Computed values

rhombohedral K$_{2}$Na(SCN)$_{3}$ [R3, rhombohedral]; DFT (r2SCAN); Raman efficiency of the most intense line above 50 cm⁻¹ 90.9 10⁻⁹ per cm and steradian; combined scattering efficiency of all Raman peaks above 50 cm⁻¹ (longitudinal optical phonons omitted) 488.9 10⁻⁹ per cm and steradian; integrated intensity of the strongest Raman mode normalized to the total spectral area 19 %; highest Γ-point phonon frequency without LO–TO splitting 2126 cm⁻¹